## Pt₂InGe in Pmmn
r2SCAN results
permittivity at 633 nm (ε1): -8.1
permittivity at 633 nm (ε2): 12

## tr6-CaSi₂
r2SCAN results
permittivity at 633 nm (ε1): 15
permittivity at 633 nm (ε2): 10

## ScTiCo in P4/nmm
r2SCAN results
permittivity at 633 nm (ε1): 1.3
permittivity at 633 nm (ε2): 18

## Sr₃Pd₂Zn₂P₄ in P-3m1
r2SCAN results
permittivity at 633 nm (ε1): 6.2
permittivity at 633 nm (ε2): 6.8

## LaNi₂B in P6₂22
r2SCAN results
permittivity at 633 nm (ε1): -1.3
permittivity at 633 nm (ε2): 27

## Y₄InGaO in Cmcm
r2SCAN results
permittivity at 633 nm (ε1): -1.8
permittivity at 633 nm (ε2): 15

## BaPdSi₂ in Cmcm
r2SCAN results
permittivity at 633 nm (ε1): -1.3
permittivity at 633 nm (ε2): 10

## ZnGa₈Al₂ in C2/m
r2SCAN results
permittivity at 633 nm (ε1): -49
permittivity at 633 nm (ε2): 27

## TmZnSn₂ in P4/nmm
r2SCAN results
permittivity at 633 nm (ε1): 4.8
permittivity at 633 nm (ε2): 25

## Pt₂RhGe in P4/mmm
r2SCAN results
permittivity at 633 nm (ε1): 21
permittivity at 633 nm (ε2): 46

## Y₃Ag₃Zn₂ in P-62m
r2SCAN results
permittivity at 633 nm (ε1): -0.40
permittivity at 633 nm (ε2): 16

## Ca₂Ag₄Ga₃Sn in P-4m2
r2SCAN results
permittivity at 633 nm (ε1): -14
permittivity at 633 nm (ε2): 12

## BaMg₄Au₂ in P4₂/mnm
r2SCAN results
permittivity at 633 nm (ε1): -14
permittivity at 633 nm (ε2): 18

## Sc6BiAs2Te3 in C2/m
r2SCAN results
permittivity at 633 nm (ε1): 6.4
permittivity at 633 nm (ε2): 8.6

## Sc₂Ni₂Zn₃ in C2/m
r2SCAN results
permittivity at 633 nm (ε1): -7.0
permittivity at 633 nm (ε2): 18

## CrRh3S4 in P-43m
r2SCAN results
permittivity at 633 nm (ε1): 10
permittivity at 633 nm (ε2): 20